First-principles data

PET-OMat-S (machine-learned potential) gives the (110) face of AgIn₂Sn₂ in I4mm, no. 107 (11.5 Å thin film) (remark: doubtful: the cells may differ in a second way, such as a distortion that only some of them made, so their differences needn't come from the stated change) a surface energy of 0.3 J m-2.
v2-sregTM predicts that L12 CrPt3 in Pm-3m has a DOS within ~0.4 eV of EF of 1.038 states/eV per atom, a spin polarization near EF of 54.82 % and a max. atomic spin moment ms of 2.761 μ_B. Measurements on CrPt3 (Pm-3m) find an ordered moment of 2.22 μB (for Cr, 300 K, ordered alloy).
DFT-r2SCAN gives MnFe₃Rh₄ in P4/mmm, no. 123 a Fe–Rh nearest-neighbor distance of 2.59 Å and a Mn–Rh nearest-neighbor distance of 2.62 Å.
DFT-r2SCAN gives marcasite-type ruthenium diantimonide in Pnnm, no. 58 a Δa/a0 in percent at a ΔV/V0 of 1% of 0.24, a Δb/b (%) per 1% ΔV/V of 0.29 and a relative change in cell parameter c (%) for a relative volume change of 1% of 0.46.
r2SCAN+rVV10 gives Cs₂Hg₂SnCl₄ in I4/mmm, no. 139 an electric field gradient Vzz at Cl of 6.25 ×10²¹ V/m², a (Vxx − Vyy)/Vzz at the Cl site of 0.10, an absolute value of eQV_zz/h at the chlorine nucleus of 12.3 MHz and a highest-frequency Cl NQR line of 6.18 MHz.
r2SCAN+rVV10 shifted to the HSE06 gap predicts that K3Sc2NpTe6 in C2/m has a calculated absorption edge offset above Eg of 0.24 eV, a direct-transition absorption onset at α = 10 × 10⁴ cm⁻¹ of 2.15 eV, a coefficient of direct absorption for 589 nm light of 8.1 per μm and a limiting efficiency of a 0.5-micrometre-thick solar cell based on the direct absorption spectrum of 24.3 %.
DFT-r2SCAN gives Sc2Ti3Sn4 in P21/c an electric field gradient Vzz at Sc of 1.15 ×10²¹ V/m², a (Vxx − Vyy)/Vzz at the Sc site of 0.85, an absolute value of eQV_zz/h at the scandium nucleus of 6.10 MHz and a highest-frequency Sc NQR line of 1.21 MHz.
SCAN+rVV10 predicts that HfTi₄C₄P in I4/mmm, no. 139 (remark: doubtful: it includes the strain energy of another functional's geometry) has a ΔEf of -0.8 eV per atom.
DFT-r2SCAN predicts that a small electron polaron in BaHf(PO₄)₂ in C2/m, no. 12 has a self-trapping energy EST of 0.84 eV, an Ec − Et of 2.28 eV, a strain energy of the distorted lattice of 1.44 eV and a barrier height for site-to-site hopping of 0.47 eV.
r2SCAN+rVV10 predicts that ordered GeSe₀.₅S₀.₅ in R3m, no. 160 (calculated at 300 K) has a cubic anharmonic force as a percentage of the harmonic force at classical thermal displacements of 17, a four-phonon scattering as a percentage of all scattering of heat-carrying phonons of 16 and a tunnelling contribution as a percentage of thermal conductivity of 6.
DD-RSH-CAM gives an O vacancy in cristobalite-type boron arsenate an ε(+/2+) − Ev of 3.88 eV, an Ec − ε(+/2+) of 5.65 eV, an ε(0/+) − Ev of 3.97 eV and an Ec − ε(0/+) of 5.57 eV.
DFT-r2SCAN gives Cr₃NbHf₂N₆ in P3m1, no. 156 (at a pressure of 5 GPa) a magnetic moment per atom of 0.6 Bohr magnetons per atom.
BLYP gives Zr3Al in Pm-3m a Zr spin moment of 0.00 μ_B.
DFT-HSE06 predicts that AcS₂ in P2₁/c, no. 14 has a calculated VBM–CBM gap of 1.7 eV.
SevenNet-l3i5 (machine-learned potential) predicts that Ta₂V₂Cr₇WMo₄ in I4̄2m, no. 121 has a ΔEf of 0.0 eV per atom.
DFT-HSE06 gives lithium hexafluoroplumbate in P3̄1m, no. 162 a calculated VBM–CBM gap of 5.4 eV.